titanium carbide in P3m1, #156 was studied in GFN1-xTB (tight binding), where its cell volume V equals 107.3 Å³ and its number of atoms in the cell equals 10. Within SG4, HfTa4C4 in I4/m, #87 is found to have a cell volume V (18 atoms) of 221.3 Å³.